{"formula": "Au3NbTe4", "sg": "Ima2", "xc": "SevenNet-0 (machine-learned potential)", "conventional cell volume [Å³]": 967.4, "number of atoms in the cell": 32}
{"formula": "SnSi3", "sg": "P-3m1", "xc": "MS0", "unit cell volume [Å³]": 187.8, "number of atoms in the cell": 8, "volume per atom [Å³]": 23.47}
{"formula": "Ag3Au4", "sg": "I4/mmm", "xc": "PET-OMat-S (machine-learned potential)", "unit cell volume [Å³]": 250.0, "number of atoms in the cell": 14, "volume per atom [Å³]": 17.86}
{"formula": "LiNa3Cl4", "sg": "P-43m", "xc": "PBE", "cell volume [Å³]": 222.5, "number of formula units Z": 1}
{"formula": "Sn2HfTe6", "sg": "P-3m1", "xc": "HSE06+D3(BJ)", "cell volume V [Å³]": 265.4, "number of atoms in the cell": 9}
{"formula": "chromium(III) fluoride", "sg": "Pm-3m", "xc": "PBE", "volume of the unit cell (Z = 1) [Å³]": 56.20, "volume per atom [Å³]": 14.05}
{"formula": "Nb2B3", "sg": "Imm2", "xc": "MS2", "volume of the unit cell [Å³]": 106.3, "number of formula units Z": 2}
{"formula": "Mo2SnO5", "sg": "P2_1/c", "xc": "r²SCAN+rVV10", "unit cell volume [Å³]": 826.9, "number of atoms in the cell": 64, "volume per atom [Å³]": 12.92}